DFT results

compound, symmetry, theory, conventional cell volume (12 atoms) [Å³]
Co₂Cu, "P3̄m1, #164", PBEsol, 128.2